Calculated properties

FeCo2In2Ga2 (Fmmm) was studied in DFT-PBEsol (remark: doubtful), where its volume of the conventional unit cell (Z = 4) equals 413.7 Å³.
Within rev-vdW-DF2, trigonal Sc2Ge2S5 (No. 164) is found to have a unit cell volume of 186.0 Å³ and a number of atoms in the cell of 9.
Within PET-MAD-S 1.6 (machine-learned potential), cubic potassium hexafluorotitanate (K2TiF6) (No. 225) is found to have a unit cell volume of 555.7 Å³, a number of atoms in the cell of 36 and a volume per atom of 15.44 Å³.
Within DFT (LDA), orthorhombic SrCaIr4In4 (No. 65) is found to have a conventional cell volume of 426.8 Å³ and a number of formula units Z of 2.
Within rVV10, rhombohedral Pt2SSeTe2 (No. 160) is found to have a unit cell volume (hexagonal axes) of 427.3 Å³, a number of formula units Z of 3 and a volume per atom of 23.74 Å³.
rock-salt cesium chloride was studied in DFT-PBE, where its volume of the conventional unit cell equals 354.0 Å³, its number of atoms in the cell equals 8 and its volume per atom equals 44.24 Å³.
orthorhombic Mn6IrAl (No. 38) was studied in DFT (r2SCAN), where its volume of the unit cell equals 227.7 Å³ and its number of formula units Z equals 2.
gamma-silver tungstate was studied in hybrid DFT (HSE06), where its volume of the unit cell equals 840.6 Å³, its number of formula units Z equals 8 and its volume per atom equals 15.01 Å³.